rhombohedral Ba₃InRhO₆ (R-3c), temperature: 600 K by DFT (r2SCAN) → median mean free path of heat-carrying phonons 13 nm, median group velocity of heat-carrying phonons 2.6 km s⁻¹, median τph (heat carriers) 4.7 ps
rhombohedral MgPdF₆ (R-3), temperature: 300 K by DFT (r2SCAN) → median mean free path of heat-carrying phonons 40 nm, median group velocity of heat-carrying phonons 3.2 km s⁻¹, median τph (heat carriers) 12 ps
CsAuPSeS2 (C2/m), at 600 K by r²SCAN+rVV10 → median mean free path of heat-carrying phonons 9.1 nm, median group velocity of heat-carrying phonons 1.5 km s⁻¹, median τph (heat carriers) 5.3 ps
tetragonal CuScOTe (P4/nmm), temperature: 300 K by DFT (r2SCAN) → median mean free path of heat-carrying phonons 2.5 nm, median group velocity of heat-carrying phonons 2.6 km s⁻¹, median τph (heat carriers) 0.85 ps
tetragonal Cu₂AlBS₄ (I-4), temperature: 600 K by DFT (r2SCAN) → median mean free path of heat-carrying phonons 73 nm, median group velocity of heat-carrying phonons 3.3 km s⁻¹, median τph (heat carriers) 22 ps
tetragonal Ba₂CuWO₆ (I4/mmm), temperature: 600 K by DFT (r2SCAN) → median mean free path of heat-carrying phonons 7.2 nm, median group velocity of heat-carrying phonons 2.6 km s⁻¹, median τph (heat carriers) 3.0 ps
hexagonal WMoTe₂S₂ (P-6m2), temperature: 600 K by r²SCAN+rVV10 → median mean free path of heat-carrying phonons 84 nm, median group velocity of heat-carrying phonons 2.5 km s⁻¹, median τph (heat carriers) 24 ps
tetragonal Sr₂CuCrO₃S (P4/nmm), temperature: 300 K by DFT (r2SCAN) → median mean free path of heat-carrying phonons 7.1 nm, median group velocity of heat-carrying phonons 2.5 km s⁻¹, median τph (heat carriers) 3.3 ps
Cs2Sn(IO3)6 (R-3), at 600 K by DFT (r2SCAN) → median mean free path of heat-carrying phonons 7.0 nm, median group velocity of heat-carrying phonons 1.8 km s⁻¹, median τph (heat carriers) 3.9 ps
triclinic AgPtF₆ (P-1), temperature: 300 K by DFT (r2SCAN) → median mean free path of heat-carrying phonons 8.9 nm, median group velocity of heat-carrying phonons 1.7 km s⁻¹, median τph (heat carriers) 5.2 ps
orthorhombic GdY₃V₄O₁₆ (C222), temperature: 300 K by DFT (r2SCAN) → median mean free path of heat-carrying phonons 33 nm, median group velocity of heat-carrying phonons 3.3 km s⁻¹, median τph (heat carriers) 8.2 ps
tetragonal Ba₃MnS₅ (I4/mcm), temperature: 300 K by r²SCAN+rVV10 → median mean free path of heat-carrying phonons 14 nm, median group velocity of heat-carrying phonons 2.1 km s⁻¹, median τph (heat carriers) 6.0 ps